DFT results

At the r2SCAN+SOC level, monoclinic Cd$_2$HgSe$_3$ (space group Cc) (remark: The undoped crystal's own electrons and holes change the coefficient by 10 μV/K or more up to 10¹⁸ per cm³ at 600 K and up to 10¹⁹ at 900 K, and the second set's often at heavier doping and lower temperature too. Those values, of which some even have their sign reversed, hang on the gap, and on giving electrons and holes the same relaxation time. r2SCAN usually makes a gap too narrow. HSE06 gives these bands a gap of 0.81 eV) shows a S (undoped, τ ∝ 1/DOS, 300 K) of -575 uV/K, a S (undoped, τ ∝ 1/DOS, 600 K) of -267 uV/K and a S (undoped, τ ∝ 1/DOS, 900 K) of -171 uV/K.
According to r2SCAN+SOC, Bi3AsS3 (space group P21/m) (remark: The undoped crystal's own electrons and holes change the coefficient by 10 μV/K or more up to 10¹⁹ per cm³ at 300 K, up to 10²⁰ at 600 K and up to 10²⁰ at 900 K, and the second set's often at heavier doping and lower temperature too. Those values hang on the gap, and on giving electrons and holes the same relaxation time. r2SCAN usually makes a gap too narrow. HSE06 gives these bands a gap of 0.05 eV) has a S (undoped, τ ∝ 1/DOS, 300 K) of -83 uV/K, a S (undoped, τ ∝ 1/DOS, 600 K) of -48 uV/K and a S (undoped, τ ∝ 1/DOS, 900 K) of -41 uV/K.
At the HSE06+SOC level, triclinic Ge$_7$Si$_{25}$ (space group P1) shows a S (undoped, τ ∝ 1/DOS, 600 K) of 316 uV/K and a S (undoped, τ ∝ 1/DOS, 900 K) of 179 uV/K.
At the r2SCAN+SOC level, SrP3 (space group C2/m) (remark: The undoped crystal's own electrons and holes change the coefficient by 10 μV/K or more up to 10¹⁸ per cm³ at 600 K and up to 10¹⁹ at 900 K, and the second set's often at heavier doping and lower temperature too. Those values, of which some even have their sign reversed, hang on the gap, and on giving electrons and holes the same relaxation time. r2SCAN usually makes a gap too narrow. HSE06 gives these bands a gap of 0.96 eV) shows a S (undoped, τ ∝ 1/DOS, 300 K) of -805 uV/K, a S (undoped, τ ∝ 1/DOS, 600 K) of -390 uV/K and a S (undoped, τ ∝ 1/DOS, 900 K) of -244 uV/K.
According to r2SCAN+SOC, rhombohedral Pb$_8$InRb$_5$ (space group R$\bar{3}$m) (remark: The undoped crystal's own electrons and holes change the coefficient by 10 μV/K or more up to 10¹⁹ per cm³ at 600 K and up to 10²⁰ at 900 K, and the second set's often at heavier doping and lower temperature too. Those values hang on the gap, and on giving electrons and holes the same relaxation time. r2SCAN usually makes a gap too narrow. HSE06 gives these bands a gap of 0.50 eV) has a S (undoped, τ ∝ 1/DOS, 300 K) of -369 uV/K and a S (undoped, τ ∝ 1/DOS, 600 K) of -92 uV/K.
According to r2SCAN+SOC, rhombohedral InTe (indium(II) telluride) (space group R$\bar{3}$m) (remark: The undoped crystal's own electrons and holes change the coefficient by 10 μV/K or more up to 10¹⁸ per cm³ at 600 K and up to 10¹⁹ at 900 K, and the second set's often at heavier doping and lower temperature too. Those values hang on the gap, and on giving electrons and holes the same relaxation time. r2SCAN usually makes a gap too narrow. HSE06 gives these bands a gap of 0.84 eV) has a S (undoped, τ ∝ 1/DOS, 300 K) of 461 uV/K, a S (undoped, τ ∝ 1/DOS, 600 K) of 172 uV/K and a S (undoped, τ ∝ 1/DOS, 900 K) of 86 uV/K.
At the r2SCAN+SOC level, tetragonal In$_2$CuAgS$_4$ (space group I$\bar{4}$2m) (remark: The undoped crystal's own electrons and holes change the coefficient by 10 μV/K or more up to 10¹⁹ per cm³ at 600 K and up to 10²⁰ at 900 K, and the second set's often at heavier doping and lower temperature too. Those values, of which some even have their sign reversed, hang on the gap, and on giving electrons and holes the same relaxation time. r2SCAN usually makes a gap too narrow. HSE06 gives these bands a gap of 1.09 eV) shows a S (undoped, τ ∝ 1/DOS, 300 K) of -467 uV/K, a S (undoped, τ ∝ 1/DOS, 600 K) of -216 uV/K and a S (undoped, τ ∝ 1/DOS, 900 K) of -140 uV/K.
According to r2SCAN+SOC, rhombohedral Mg$_2$Cu$_3$SbO$_6$ (space group R$\bar{3}$c) (remark: The undoped crystal's own electrons and holes change the coefficient by 10 μV/K or more up to 10¹⁸ per cm³ at 900 K, and the second set's often at heavier doping and lower temperature too. Those values hang on the gap, and on giving electrons and holes the same relaxation time. r2SCAN usually makes a gap too narrow. HSE06 gives these bands a gap of 2.50 eV) has a S (undoped, τ ∝ 1/DOS, 900 K) of -776 uV/K.